First-principles data

[r2SCAN meta-GGA] Cs3RbMo2O8 in P-3m1: nearest neighbours (Mo–O) = 1.75 Å, nearest neighbours (Rb–O) = 2.81 Å, nearest neighbours (Cs–O) = 2.86 Å
[r²SCAN+U+rVV10] Tl3VBr6 in P2_1/c: magnetisation = 0.073 T